DFT results

Within r2SCAN+rVV10, orthorhombic AuTe₂I [Pmma, no. 51] is found to have a worst-axis ρ_0λ of 520 ×10⁻¹⁶ Ω m².
Within DFT-r2SCAN, CoZn4 [I4/mmm] is found to have a worst-axis ρ_0λ of 25.5 ×10⁻¹⁶ Ω m².
Within DFT-r2SCAN, triclinic BiFeOTe₂ [P1, no. 1] is found to have a worst-axis ρ_0λ of 223 ×10⁻¹⁶ Ω m².
hexagonal MgIrZnSi [P6̄m2, no. 187] was studied in DFT-r2SCAN, where its worst-axis ρ_0λ equals 317 ×10⁻¹⁶ Ω m².
MgNb4Ru5 [P4/mmm] was studied in DFT-r2SCAN, where its worst-axis ρ_0λ equals 65.9 ×10⁻¹⁶ Ω m² and its spin polarisation of the current equals -2 %.
monoclinic InSn₂ [C2/m, no. 12] was studied in DFT-r2SCAN, where its worst-axis ρ_0λ equals 8.79 ×10⁻¹⁶ Ω m².
YCu4Zn8 [I4/mmm] was studied in DFT-r2SCAN, where its worst-axis ρ_0λ equals 12.8 ×10⁻¹⁶ Ω m².
Within DFT-r2SCAN, monoclinic La₈CoRhAu₂ [P2/m, no. 10] is found to have a worst-axis ρ_0λ of 31.1 ×10⁻¹⁶ Ω m².
ZrV2Mn3 [P4/mmm] was studied in DFT-r2SCAN, where its worst-axis ρ_0λ equals 33.7 ×10⁻¹⁶ Ω m² and its spin polarisation of the current equals 26 %.
Within r2SCAN+rVV10, BaSnSb [P-6m2] is found to have a worst-axis ρ_0λ of 23.3 ×10⁻¹⁶ Ω m².
Within DFT-r2SCAN, Mn5Pt6Cu [Immm] is found to have a worst-axis ρ_0λ of 45.8 ×10⁻¹⁶ Ω m².
Within DFT-r2SCAN, orthorhombic Ti₂Al [Cmcm, no. 63] is found to have a worst-axis ρ_0λ of 33.7 ×10⁻¹⁶ Ω m².
tetragonal Ti₄VNi₃ [P4/mmm, no. 123] was studied in DFT-r2SCAN, where its worst-axis ρ_0λ equals 13.2 ×10⁻¹⁶ Ω m².
Within DFT-r2SCAN, rhombohedral Y₃Mn₂Fe₇ [R3̄m, no. 166] is found to have a worst-axis ρ_0λ of 46.0 ×10⁻¹⁶ Ω m² and a spin polarisation of the current of 46 %.
CrRh4IrGa2 [P4/mmm] was studied in DFT-r2SCAN, where its worst-axis ρ_0λ equals 22.8 ×10⁻¹⁶ Ω m².
Within DFT-r2SCAN, monoclinic La₆Pd₂C [P2₁/c, no. 14] is found to have a worst-axis ρ_0λ of 40.4 ×10⁻¹⁶ Ω m².